Calculated properties

Ca2Mg3Ga2 [No. 12] by r²SCAN -> Re(ε) at 633 nm -13, imaginary part of the dielectric function at 633 nm 16
CaPt2Ga [No. 166] by r²SCAN -> Re(ε) at 633 nm -4.8, imaginary part of the dielectric function at 633 nm 14
BaPt2InGa [No. 129] by r²SCAN -> Re(ε) at 633 nm -9.3, imaginary part of the dielectric function at 633 nm 15
MgIn3 [P4/mmm] by r²SCAN -> Re(ε) at 633 nm -39, imaginary part of the dielectric function at 633 nm 16
CaPdZn2 [Pnma] by r²SCAN -> Re(ε) at 633 nm -9.1, imaginary part of the dielectric function at 633 nm 14
Rh2Ir2Cu [No. 164] by r²SCAN -> Re(ε) at 633 nm -22, imaginary part of the dielectric function at 633 nm 30
YZr3 [No. 59] by r²SCAN -> Re(ε) at 633 nm -2.2, imaginary part of the dielectric function at 633 nm 28
KI4 [No. 1] by r²SCAN+rVV10 -> Re(ε) at 633 nm -1.8, imaginary part of the dielectric function at 633 nm 2.0
ScMgAgSn [No. 47] by r²SCAN -> Re(ε) at 633 nm 1.2, imaginary part of the dielectric function at 633 nm 19
CaCuAs2 [Pnma] by r²SCAN -> Re(ε) at 633 nm 4.5, imaginary part of the dielectric function at 633 nm 6.2
Ba2AuAl2 [No. 15] by r²SCAN -> Re(ε) at 633 nm -0.11, imaginary part of the dielectric function at 633 nm 16
Nb4GaSnC2 [No. 187] by r²SCAN -> Re(ε) at 633 nm 5.0, imaginary part of the dielectric function at 633 nm 18
Au2Ga2Sn [P63/mmc] by r²SCAN -> Re(ε) at 633 nm -20, imaginary part of the dielectric function at 633 nm 36
Cr5Fe [Cmmm] by r²SCAN -> Re(ε) at 633 nm 20, imaginary part of the dielectric function at 633 nm 33
Mg5NiAg2 [No. 55] by r²SCAN -> Re(ε) at 633 nm -21, imaginary part of the dielectric function at 633 nm 18
Pd8AgGa2 [No. 12] by r²SCAN -> Re(ε) at 633 nm -7.3, imaginary part of the dielectric function at 633 nm 17
La2Mg4IrAg [Amm2] by r²SCAN -> Re(ε) at 633 nm -5.7, imaginary part of the dielectric function at 633 nm 21
Au7Zn3Ga [No. 12] by r²SCAN -> Re(ε) at 633 nm -21, imaginary part of the dielectric function at 633 nm 16
FeNi [No. 227] by r²SCAN -> Re(ε) at 633 nm -4.2, imaginary part of the dielectric function at 633 nm 25
CaCuP2 [No. 42] by r²SCAN -> Re(ε) at 633 nm -0.28, imaginary part of the dielectric function at 633 nm 6.1
LaAu2Ge2 [P4/nmm] by r²SCAN -> Re(ε) at 633 nm 2.0, imaginary part of the dielectric function at 633 nm 22
SrLaPt2Zn2 [P-3m1] by r²SCAN -> Re(ε) at 633 nm -8.5, imaginary part of the dielectric function at 633 nm 13
BaMgAg4Zn2 [No. 166] by r²SCAN -> Re(ε) at 633 nm -15, imaginary part of the dielectric function at 633 nm 7.8
TiFeCoNi [No. 47] by r²SCAN -> Re(ε) at 633 nm 12, imaginary part of the dielectric function at 633 nm 41